Compound; Space group; Functional; Remark; Result
RhV7; I4/mmm, No. 139; OFR2; -; unit cell volume (Z = 2) 208.4 Å³
AlNbRu3Ti; Amm2, No. 38; PBEsol; -; "unit cell volume 171.5 Å³; number of atoms in the cell 12; volume per atom 14.29 Å³"
Na; Im-3m, No. 229; PBE; -; unit cell volume (2 atoms) 72.57 Å³
Ge3N8Si2Sn; R-3m, No. 166; r2SCAN; -; "unit cell volume (hexagonal axes) 414.5 Å³; number of formula units Z 3"
ordered Sc0.25Al0.75N; P-43m, No. 215; r2SCAN; -; "unit cell volume 91.11 Å³; number of atoms in the cell 8"
HfTiSnO6; P312; WC; -; "unit cell volume 104.0 Å³; number of formula units Z 1; volume per atom 11.55 Å³"
Cs2Sb; Pnma, No. 62; r2SCAN; -; unit cell volume (Z = 8) 1198 Å³
ReSeTe; F-43m, No. 216; MACE-MPA-0 (machine-learned potential); -; "unit cell volume 1101 Å³; number of atoms in the cell 48; volume per atom 22.93 Å³"
Ag2ZnGeS4; Pmn21; r2SCAN; -; "unit cell volume (16 atoms) 343.5 Å³; volume per atom 21.47 Å³"
Sr4Al6O12Se; I-43m; r2SCAN; -; "unit cell volume 809.1 Å³; number of atoms in the cell 46"
Mg2CdHg2S5; I-4m2; SevenNet-l3i5+D3(BJ) (machine-learned potential); -; "unit cell volume 486.7 Å³; number of formula units Z 2"
OsSSn; P21/c, No. 14; r2SCAN+rVV10; -; "unit cell volume 218.6 Å³; number of atoms in the cell 12"
Cr2Zn; P-3m1, No. 164; r2SCAN; -; unit cell volume (3 atoms) 40.62 Å³
low cristobalite (O2Si); -; Vashishta (force field); -; "unit cell volume 162.5 Å³; number of atoms in the cell 12"
Cd2Co3N2Ni3; Pmmm, No. 47; PBEsol; -; "unit cell volume 108.9 Å³; number of formula units Z 1; volume per atom 10.89 Å³"
CuIr; P4/mmm, No. 123; MACE-MPA-0 (machine-learned potential); -; "unit cell volume (Z = 1) 26.61 Å³; volume per atom 13.31 Å³"
Co3Ir3Ta2; P-6m2, No. 187; PET-OMat-S (machine-learned potential); -; "unit cell volume 110.4 Å³; number of formula units Z 1"
In2O5Si; Pnnm, No. 58; r2SCAN; -; "unit cell volume 457.6 Å³; number of atoms in the cell 32"
In2S3; Cc; PET-OMAD-S+D3(BJ) (machine-learned potential); -; unit cell volume (Z = 4) 468.8 Å³
AuCu3-type Sn3Y; Pm-3m, No. 221; rev-vdW-DF2; -; unit cell volume (4 atoms) 107.8 Å³
C8H6Se2; P21/c, No. 14; rVV10; -; "unit cell volume 384.7 Å³; number of atoms in the cell 32"
KScZr2O6; Amm2; PBEsol; -; "unit cell volume (Z = 2) 276.9 Å³; volume per atom 13.84 Å³"
ordered Ta2Si0.25Ge0.75; P422, No. 89; HSE06; -; "unit cell volume 198.4 Å³; number of atoms in the cell 12; volume per atom 16.53 Å³"
O4ScTa; C2/m, No. 12; r2SCAN; -; "unit cell volume 330.3 Å³; number of formula units Z 4"
AsIn6P3Sb2; P3m1, No. 156; LDA; -; unit cell volume (Z = 1) 334.9 Å³
rock-salt CaTe; Fm-3m, No. 225; r2SCAN+rVV10; -; "unit cell volume 255.9 Å³; number of formula units Z 4; volume per atom 31.99 Å³"
magnesioferrite (Fe2MgO4); -; CHGNet 0.3.0 (machine-learned potential); not the ground state; "unit cell volume 624.4 Å³; number of formula units Z 8"
Mo5Nb; P-3m1, No. 164; PBEsol; -; "unit cell volume (Z = 1) 93.80 Å³; volume per atom 15.63 Å³"
AlO6Pb2Ta; Fm-3m, No. 225; HSE06; -; unit cell volume (Z = 4) 481.2 Å³
I3LuO9; P21/c, No. 14; HSE06; -; "unit cell volume 824.0 Å³; number of atoms in the cell 52; volume per atom 15.85 Å³"
Ta3HfNbC5; Cm; PBEsol; -; "unit cell volume (20 atoms) 232.7 Å³; volume per atom 11.63 Å³"
BrCs4FS; P21/m, No. 11; r2SCAN+rVV10; -; unit cell volume (Z = 2) 569.4 Å³